First-principles data

formula & symmetry & case & theory & remark & result \\
\hline
wurtzite BeSe & - & free holes & HSE06+SOC & - & Seebeck coefficient at 300 K (doping 1e+18 per cm³) 422 μV/K; Seebeck coefficient at 300 K (doping 1e+19 per cm³) 235 μV/K; Seebeck coefficient at 300 K (doping 1e+20 per cm³) 107 μV/K; Seebeck coefficient at 300 K (doping 1e+21 per cm³) 32 μV/K \\
Tl2GeS3 & P-1 & n-type carriers & r2SCAN+SOC & - & Seebeck coefficient at 300 K (doping 1e+18 per cm³) -491 μV/K; Seebeck coefficient at 300 K (doping 1e+19 per cm³) -298 μV/K; Seebeck coefficient at 300 K (doping 1e+20 per cm³) -145 μV/K; Seebeck coefficient at 300 K (doping 1e+21 per cm³) -63 μV/K \\
RuGa3 & P42/mnm & holes & r2SCAN+SOC & The undoped crystal's own electrons and holes change the coefficient by 10 μV/K or more up to 10¹⁸ per cm³ at 600 K and up to 10¹⁹ at 900 K, and the second set's often at heavier doping and lower temperature too. Those values hang on the gap, and on giving electrons and holes the same relaxation time. HSE06 gives these bands a gap of 0.80 eV & Seebeck coefficient at 300 K (doping 1e+18 per cm³) 479 μV/K; Seebeck coefficient at 300 K (doping 1e+19 per cm³) 285 μV/K; Seebeck coefficient at 300 K (doping 1e+20 per cm³) 118 μV/K; Seebeck coefficient at 300 K (doping 1e+21 per cm³) 47 μV/K \\
ZnInAsTe & R3m & free holes & HSE06+SOC & - & Seebeck coefficient at 300 K (doping 1e+18 per cm³) 451 μV/K; Seebeck coefficient at 300 K (doping 1e+19 per cm³) 258 μV/K; Seebeck coefficient at 300 K (doping 1e+20 per cm³) 98 μV/K; Seebeck coefficient at 300 K (doping 1e+21 per cm³) 31 μV/K \\
InGaO3 II & - & n-type carriers & HSE06+SOC & - & Seebeck coefficient at 300 K (doping 1e+18 per cm³) -312 μV/K; Seebeck coefficient at 300 K (doping 1e+19 per cm³) -134 μV/K; Seebeck coefficient at 300 K (doping 1e+20 per cm³) -36 μV/K \\
Na3BiO4 & P2/c & holes & HSE06+SOC & - & Seebeck coefficient at 300 K (doping 1e+18 per cm³) 662 μV/K; Seebeck coefficient at 300 K (doping 1e+19 per cm³) 463 μV/K; Seebeck coefficient at 300 K (doping 1e+20 per cm³) 268 μV/K \\
ordered Mg0.5Hg0.5Se & Pmn21 & n-type carriers & r2SCAN+SOC & - & Seebeck coefficient at 300 K (doping 1e+18 per cm³) -235 μV/K; Seebeck coefficient at 300 K (doping 1e+19 per cm³) -84 μV/K; Seebeck coefficient at 300 K (doping 1e+20 per cm³) -25 μV/K \\
Mg3ZnO4 & P4/mmm & holes & r2SCAN+SOC & - & Seebeck coefficient at 300 K (doping 1e+18 per cm³) 608 μV/K; Seebeck coefficient at 300 K (doping 1e+19 per cm³) 410 μV/K; Seebeck coefficient at 300 K (doping 1e+20 per cm³) 212 μV/K; Seebeck coefficient at 300 K (doping 1e+21 per cm³) 44 μV/K \\
Rb3Au7 & Cmmm & free holes & r2SCAN+SOC & The undoped crystal's own electrons and holes change the coefficient by 10 μV/K or more up to 10²¹ per cm³ at 300 K, up to 10²¹ at 600 K and up to 10²¹ at 900 K, and the second set's often at heavier doping and lower temperature too. Those values, of which some even have their sign reversed, hang on the overlap, and on giving electrons and holes the same relaxation time. r2SCAN can close a real gap. HSE06 gives these bands no gap & Seebeck coefficient at 300 K (doping 1e+18 per cm³) -2 μV/K; Seebeck coefficient at 300 K (doping 1e+19 per cm³) -2 μV/K; Seebeck coefficient at 300 K (doping 1e+20 per cm³) -2 μV/K; Seebeck coefficient at 300 K (doping 1e+21 per cm³) -2 μV/K \\
Ba2ZnHfS5 & Cmc21 & free holes & r2SCAN+SOC & The undoped crystal's own electrons and holes change the coefficient by 10 μV/K or more up to 10¹⁸ per cm³ at 900 K, and the second set's often at heavier doping and lower temperature too. Those values hang on the gap, and on giving electrons and holes the same relaxation time. r2SCAN usually makes a gap too narrow. HSE06 gives these bands a gap of 1.90 eV & Seebeck coefficient at 300 K (doping 1e+18 per cm³) 524 μV/K; Seebeck coefficient at 300 K (doping 1e+19 per cm³) 331 μV/K; Seebeck coefficient at 300 K (doping 1e+20 per cm³) 168 μV/K; Seebeck coefficient at 300 K (doping 1e+21 per cm³) 59 μV/K \\
ordered Ge0.4375Si0.5625 & Pm & free holes & HSE06+SOC & - & Seebeck coefficient at 300 K (doping 1e+18 per cm³) 422 μV/K; Seebeck coefficient at 300 K (doping 1e+19 per cm³) 240 μV/K; Seebeck coefficient at 300 K (doping 1e+20 per cm³) 98 μV/K; Seebeck coefficient at 300 K (doping 1e+21 per cm³) 29 μV/K \\
La2Zr2O7 & C2/m & free holes & r2SCAN+SOC & - & Seebeck coefficient at 300 K (doping 1e+18 per cm³) 693 μV/K; Seebeck coefficient at 300 K (doping 1e+19 per cm³) 495 μV/K; Seebeck coefficient at 300 K (doping 1e+20 per cm³) 302 μV/K; Seebeck coefficient at 300 K (doping 1e+21 per cm³) 133 μV/K \\